Computed values

Compound  Space group  Theory  Result
Hf3NbCN3  Pm-3m  PBEsol  volume of the unit cell 90.62 Å³; number of atoms in the cell 8
monoclinic ZrSe₃  P2₁/m  revTPSS  cell volume (Z = 2) 196.9 Å³
ScY4N5  I4/m  PBEsol  unit cell volume (20 atoms) 274.2 Å³; volume per atom 13.71 Å³
VNb6In  Pm-3  PBEsol  unit-cell volume 139.6 Å³; number of atoms in the cell 8; volume per atom 17.45 Å³
orthorhombic Na₂Li₂Ag₂S₃  Cmcm  PBE  cell volume 749.5 Å³; number of atoms in the cell 36
orthorhombic Cd₂ZnS₃  F222  PBEsol  volume of the unit cell 547.6 Å³; number of formula units Z 4
grossite (CaAl₄O₇)  -  LDA  unit cell volume (48 atoms) 581.7 Å³
cubic LaZn  Pm-3m  PBEsol  cell volume (Z = 1) 50.40 Å³; volume per atom 25.20 Å³
Sn3Ge5O12  R-3  r2SCAN  conventional cell volume (hexagonal axes, 120 atoms) 1805 Å³
CuInSnSe4  I-4  r²SCAN+rVV10  conventional cell volume 368.6 Å³; number of atoms in the cell 14
HfPb2  P21/m  OFR2  unit cell volume 146.3 Å³; number of atoms in the cell 6; volume per atom 24.39 Å³
tetragonal Hg₂MgZnSe₄  I-4  PBEsol  cell volume V 423.2 Å³; number of atoms in the cell 16